Calculations on Mg4In4Ga [I4/mmm] with r2SCAN yield a hyperbolic bandwidth of 0.00 eV and an average interband dielectric loss factor ε″ over the 800–2500 nm band of 73. With r2SCAN+rVV10, we obtain for La2BiO2(103) grown on KTaO3(110) (remark: this method failed a lab check: work of separation) a work per unit area to separate the interface into two free surfaces of 1.27 J m⁻². Calculations on MoPd3 [P6_3/mmc] with HSE06 yield an E_f of -0.02 eV per atom. With r2SCAN + spin-orbit coupling, we obtain for holes in BiGaO3 [Pcca] an absolute Seebeck coefficient S(T = 900 K) at doping level N = 1e+18 cm⁻³ of 776 uV/K, an absolute Seebeck coefficient S(T = 900 K) at doping level N = 1e+19 cm⁻³ of 578 uV/K, an absolute Seebeck coefficient S(T = 900 K) at doping level N = 1e+20 cm⁻³ of 381 uV/K and an absolute Seebeck coefficient S(T = 900 K) at doping level N = 1e+21 cm⁻³ of 190 uV/K.